Simulation summary

| Crystal | Space group | Method | Result |
|---|---|---|---|
| CuAu-ordered AlGaN2 | - | TPSS | unit cell volume 44.25 Å³; number of formula units Z 1 |
| B4N5Sc | R3m | MACE-MPA-0 (machine-learned potential) | unit cell volume (hexagonal axes, 30 atoms) 222.5 Å³ |
| AsHgP | I212121 | DFT-PBEsol | unit cell volume (Z = 4) 282.6 Å³; volume per atom 23.55 Å³ |
| ScAuGa | P63/mmc | DFT-PBEsol | cell volume V (6 atoms) 106.3 Å³ |